Simulation summary

Q: What does r2SCAN give for dilute O_N in B1 hafnium mononitride (remark: with a chemical potential of -3.23 eV for the replaced atom)?
A: The enthalpy of dissolution of the solute from its elemental form is -4.20 eV.

Task: estimate the r2SCAN result for Al at infinite dilution in CuAl2-type diiron boride (remark: it replaces Fe; with a chemical potential of -0.19 eV for the replaced atom).
Answer: enthalpy of dissolution of the solute from its elemental form -0.08 eV